Calculated properties

Formula, Symmetry, Functional, Remark, Bulk over shear modulus, Longitudinal sound speed [km/s], Transverse sound speed [km/s], Mean sound speed [km/s], Debye temperature [K], Minimum lattice thermal conductivity [W/(m K)]
Zr8VSn2, Immm, r2SCAN meta-GGA, "metallic, and in good metals electrons carry most of the heat", 2.21, 4.75, 2.52, 2.82, 298, 0.69
K2Zn4Mn2Si4O15, Imm2, r2SCAN+U, -, 3.08, 6.47, 3.08, 3.46, 431, 1.2
Y3Fe8Ni, R-3m, r2SCAN meta-GGA, "metallic, and in good metals electrons carry most of the heat", 1.96, 5.20, 2.87, 3.19, 381, 0.97
Co2AgZn9, P4/mmm, r2SCAN meta-GGA, "metallic, and in good metals electrons carry most of the heat", 2.42, 4.58, 2.36, 2.65, 332, 0.92
MgPt3(SO4)6, R3, r2SCAN meta-GGA, -, 1.65, 4.53, 2.62, 2.91, 369, 0.99
HoAl3, Pm-3m, r2SCAN meta-GGA, "metallic, and in good metals electrons carry most of the heat", 1.18, 5.79, 3.65, 4.02, 450, 1.0
ordered Sr3As0.5P1.5, P2_1/c, r2SCAN+rVV10, -, 1.99, 3.99, 2.19, 2.44, 225, 0.45
Sc3GaO6, R-3, r2SCAN meta-GGA, -, 2.21, 8.32, 4.42, 4.94, 654, 1.9
VMn2Ru3, P4/mmm, r2SCAN meta-GGA, "metallic, and in good metals electrons carry most of the heat", 1.94, 6.25, 3.46, 3.85, 482, 1.3
Rb2Li2CeO4, C2/m, r2SCAN meta-GGA, -, 2.21, 4.56, 2.42, 2.70, 324, 0.85
ScZr2Pt9, P4/mmm, r2SCAN meta-GGA, "metallic, and in good metals electrons carry most of the heat", 2.21, 4.69, 2.49, 2.78, 328, 0.84
V2RhPd, P4/mmm, r2SCAN meta-GGA, "metallic, and in good metals electrons carry most of the heat", 2.00, 5.90, 3.23, 3.60, 447, 1.2